Computed values

Crystal; Space group; System; Functional; Remark; Result
cubic ZnTe; -; defect pair of a N dopant on a Te site and the Zn vacancy; DFT-HSE06; "N_Te–v_Zn(+1) can rearrange into a lower defect; the host may rearrange around N_Te–v_Zn(+1); N_Te–v_Zn can rearrange into a lower defect"; "E(+/0) - E_VBM 0.24 eV; E_CBM - E(+/0) 2.00 eV"
Na2TiV2S6; C2/m; -; DFT-r2SCAN; -; "principal EFG component V_zz at the Na site -0.54 ×10²¹ V/m²; asymmetry parameter of the electric field gradient at Na 0.34; unsigned quadrupole coupling constant (QCC) of Na 1.36 MHz; highest Na NQR frequency 0.691 MHz; principal EFG component V_zz at the Ti site 2.55 ×10²¹ V/m²; asymmetry parameter of the electric field gradient at Ti 0.34"